We ran DFT (PBEsol) on Hf3TiC2N2 in Cmmm and found that its formation energy is -1.5 eV per atom.
When NaBi2ScO6 in #146 is calculated with r2SCAN meta-GGA, the electron effective mass is 0.54 electron masses.
We ran r2SCAN meta-GGA on NiP3 in Im-3 and found that its mean Bader basin volume (Ni) is 10.8 Å³ and its mean Bader basin volume (P) is 16.1 Å³.
When EuRh3Ge7 in #167 is calculated with r2SCAN meta-GGA, the resistivity times mean free path along worst axis is 64.0 ×10⁻¹⁶ Ω m².